Computed values

InGeAsS (space group P3m1, No. 156), wavelength: 580, thickness: 500, diameter: 5, bias: 0, gap: HSE06, bands: semilocal, shift: 0.1
functional: AMSET (on r²SCAN's bands)
remark: with an input set by hand
mobility of electrons in the photodiode: 551.4 cm²/(V s)
mobility of holes in the photodiode: 224.0 cm²/(V s)

Cd2SnSiAs4 (space group I-4, No. 82), Li replacing Cd, 2c site (0, 0.5, 0.25), most favorable growth conditions for this defect
functional: r²SCAN+rVV10 with HSE06 band edges
formation energy with Fermi level at valence band top (charge 0): 0.76 eV
formation energy with Fermi level at valence band top (charge -1): 0.78 eV

Pb3O4 (space group Pbam)
functional: TPSS
median energy of the optical transitions: 5.218 eV

(211)-oriented orthorhombic Mo2NiB2 surface
functional: RPBE
remark: on (211), next to B, Mo and Ni
barrier to splitting gaseous N2 in RPBE: 0.79 eV
barrier to splitting adsorbed N2 in RPBE: 1.25 eV
transition-state energy for splitting N2 in RPBE: 0.79 eV
energy of N2's fragments side by side in RPBE: -1.25 eV

Pb2SmAl3O8 (space group Pn-3m, No. 224)
functional: r2SCAN meta-GGA
strongest infrared line: 336 cm-1
strongest infrared line's intensity: 4530 km/mol
total infrared intensity: 9698 km/mol
highest polar longitudinal frequency: 945 cm-1

Co8Cu (space group I4/mmm)
functional: r2SCAN meta-GGA
unscreened plasma energy of free electrons: 6.99 eV
least unscreened plasma energy over polarisations: 6.89 eV
lowest plasmon: 12.04 eV
plasmonic quality −ε1/ε2 at 633 nm: 0.52
sunlight absorbed by an opaque piece: 29 %
daylight through a 10 nm film: 23 %

C6H7N3 (space group P21/c, No. 14)
functional: HSE06 hybrid DFT
calculated band gap: 4.22 eV

C21H14BrClN2 (space group P-1, No. 2)
functional: r²SCAN+rVV10
energy of formation: 0.03 eV/atom

C28H46Ni (space group P-1, No. 2)
functional: r²SCAN+rVV10
mean electron mass: 20.00 m_e

Gd1.5Bi0.5Sn2O7 (space group Fd-3m), random alloy
functional: r2SCAN meta-GGA
remark: The cell didn't keep the structure that is given, since the atoms of one kind of site moved 0.09 Å together, so its values are those of a distorted form
energy of formation: -2.51 eV/atom

In5As3Se3 (space group Pmm2, No. 25)
functional: r²SCAN and r²SCAN+rVV10
static permittivity: 13.2

Li2SrMnCl6 (space group R3, No. 146)
functional: r²SCAN+U
energy of formation: -2.12 eV/atom

CsScSe4 (space group P4/nbm, No. 125)
functional: r²SCAN+rVV10
electron density of states mass: 2.5 m_e
effective density of conduction states at 300 K: 9.7e+19 per cm³
distance to the next conduction band: 0.26 eV
hole mass: 0.44 m_e
hole density of states mass: 1.1 m_e
effective density of valence states at 300 K: 3.1e+19 per cm³

(001)-oriented EuPdCd surface (space group Pnma, No. 62), terminated by Eu over Pd
functional: r2SCAN meta-GGA
work function: 2.68 eV

P-6m2 NbN (10-10)/C2/m NbSb2 (20-1)
functional: r²SCAN+rVV10
work of separation: 0.75 J/m²
shortest distance across: 2.15 Å
contact potential: 0.79 eV

MnCuZn2 (space group P4/mmm, No. 123)
functional: r2SCAN meta-GGA
resistivity times mean free path along worst axis: 11.6 ×10⁻¹⁶ Ω m²

Sr2RhO4 (space group I4/mmm, No. 139), dilute Co impurity
functional: r2SCAN meta-GGA
remark: it replaces Rh
heat of solution at saturation: 0.10 eV
change of volume: -2.4 Å³ per solute atom
solute moment: 2.9 μB

Na6HfO5 (space group I4mm)
functional: r2SCAN meta-GGA
mean Bader charge (Na): 0.84 e
mean Bader charge (Hf): 2.55 e
mean Bader charge (O): -1.52 e

MgPd2Sn (space group P4/mmm)
functional: r2SCAN meta-GGA
nearest neighbours (Mg–Pd): 2.80 Å
nearest neighbours (Pd–Sn): 2.80 Å

Ti3C2Bi (space group P63/mmc, No. 194)
functional: r2SCAN meta-GGA
colour CIELAB (L*): 72
colour CIELAB (a*): 6
colour CIELAB (b*): -4
colour CIELAB (C*): 7

Co2FeSi (space group P4/mmm)
functional: r²SCAN+SOC
magnetic anisotropy constant: -0.83 MJ/m³
magnetic anisotropy energy: -0.076 meV per magnetic atom
spin magnetisation: 1.55 T
experiment: Co2FeSi (L21, Fm-3m): saturation magnetisation = 1.508 T

Cr4Ga (space group I4/m, No. 87)
functional: PET-OMat-S (machine-learned potential)
elastic constant C44: 107.5 GPa
Poisson's ratio (Hill average): 0.289
longitudinal speed of sound in a polycrystal: 6.513 km/s
transverse speed of sound in a polycrystal: 3.549 km/s
elastic Debye temperature: 514.1 K

BiMnO(AsO4) (space group P-1, No. 2)
functional: r²SCAN+U
electron density of states mass: 1.9 m_e
effective density of conduction states at 300 K: 6.6e+19 per cm³
distance to the next conduction band of its spin: 0.06 eV
hole mass: 36 m_e
hole density of states mass: 16 m_e
effective density of valence states at 300 K: 1.6e+21 per cm³

La6RuRh (space group R-3, No. 148)
functional: r2SCAN meta-GGA
reflectance (450 nm): 51 %
reflectance (550 nm): 54 %
reflectance (633 nm): 58 %
reflectance (650 nm): 58 %